First-principles data

At the r2SCAN level, intermetallic Fe7Al3 (space group No. 12) shows a net magnetic moment of 1.72 μB/atom.
At the r2SCAN level, RbNaPtP2 (space group Cmcm) shows a mean electron effective mass of 0.21 m_e.
At the r2SCAN level, the lanthanum palladium arsenide LaPdAs (space group No. 109) shows a lowest optical phonon at the zone centre (negative if imaginary) of 41.20 cm⁻¹.
At the r2SCAN level, Al2GeS (space group I-42d) shows an elastic constant (C11) of 99.5 GPa, an elastic constant (C12) of 56.4 GPa, an elastic constant (C13) of 50.3 GPa, an elastic constant (C33) of 109 GPa, an elastic constant (C44) of 49.1 GPa and an elastic constant (C66) of 54.1 GPa.